DFT results

| formula | symmetry | theory | result |
|---|---|---|---|
| Sr16Ni15MnO48 | Cm | r²SCAN+U | conventional cell volume (Z = 2) 1931 Å³ |
| rhombohedral VTaC2 | R-3m, #166 | DFT-PBE | conventional cell volume (hexagonal axes) 121.9 Å³; number of atoms in the cell 12 |
| CsLuSTe | R3m | WC | conventional cell volume (hexagonal axes) 375.0 Å³; number of atoms in the cell 12 |
| TlBPAs | R3m | PET-OMAD-S (machine-learned potential) | conventional cell volume (hexagonal axes) 236.7 Å³; number of formula units Z 3; volume per atom 19.72 Å³ |